DFT results

DFT (PBEsol) predicts that CsBiO3 (Pm-3m) has a volume of the conventional unit cell of 81.41 Å³ and a number of formula units Z of 1. PET-MAD-S 1.6 (machine-learned potential) gives NaLi3Be2Te2S2 (Cm) a volume of the conventional unit cell of 389.4 Å³, a number of atoms in the cell of 20 and a volume per atom of 19.47 Å³. SevenNet-l3i5 (machine-learned potential) predicts that V2Cu5Ni (P-4m2) has a volume of the conventional unit cell (Z = 1) of 98.07 Å³ and a volume per atom of 12.26 Å³. DFT (r2SCAN) predicts that ZrCo2Zn (Fm-3m) has a volume of the conventional unit cell (Z = 4) of 214.1 Å³ and a volume per atom of 13.38 Å³. DFT (PBEsol) gives PbCuTe2 (P4/nmm) a volume of the conventional unit cell of 221.1 Å³, a number of formula units Z of 2 and a volume per atom of 27.63 Å³. PET-OMAD-S (machine-learned potential) predicts that Ag2CdGeTe4 (I-42m) has a volume of the conventional unit cell of 502.4 Å³ and a number of formula units Z of 2. PET-OMat-S (machine-learned potential) gives NiPt5Fe2 (I4/mmm) a volume of the conventional unit cell (16 atoms) of 229.2 Å³. r²SCAN+rVV10 gives LiZnGaS3 (Cm) a volume of the conventional unit cell (Z = 4) of 468.2 Å³. HSE12s gives Ni2CuAl3 (Cmmm) a volume of the conventional unit cell (Z = 2) of 145.6 Å³. MACE-MPA-0 (machine-learned potential) gives Zr2GeSiO8 (P3m1) a volume of the conventional unit cell of 295.3 Å³, a number of atoms in the cell of 12 and a volume per atom of 24.61 Å³. DFT (r2SCAN) gives YAsSe (I4/mmm) a volume of the conventional unit cell (12 atoms) of 268.0 Å³ and a volume per atom of 22.33 Å³. r²SCAN+SOC predicts that Ga5AlPBi5 (P3m1) has a volume of the conventional unit cell of 362.0 Å³ and a number of atoms in the cell of 12.